First-principles data

At the DFT-r2SCAN level, Hg2SnSiP4 (I-4) (remark: signs depend on the cell's orientation) shows a piezoelectric constant d14 of 4.9 pC/N, a piezoelectric constant d15 of -1.4 pC/N, a piezoelectric constant d31 of -0.6 pC/N and a piezoelectric constant d36 of -4.2 pC/N.
According to DFT-r2SCAN, half-Heusler ScPtSb (F-43m) (remark: signs depend on the cell's orientation) has a piezoelectric constant d14 of 1.5 pC/N.
At the r2SCAN+rVV10 and r2SCAN level, Mg₂SnSiAs₄ (I-4) (remark: signs depend on the cell's orientation) shows a piezoelectric constant d14 of -3.0 pC/N, a piezoelectric constant d15 of 1.0 pC/N, a piezoelectric constant d31 of -0.5 pC/N and a piezoelectric constant d36 of -3.5 pC/N.
At the r2SCAN+rVV10 and r2SCAN level, BaCaZnP₂ (Cmc2₁) (remark: signs depend on the cell's orientation) shows a piezoelectric constant d15 of 4.6 pC/N, a piezoelectric constant d24 of 13.5 pC/N, a piezoelectric constant d31 of 2.6 pC/N, a piezoelectric constant d32 of 13.9 pC/N and a piezoelectric constant d33 of -24.0 pC/N.